DFT results

1. K3SmP2O8 (P21/m): r2SCAN Tr(ε_∞)/3 2.72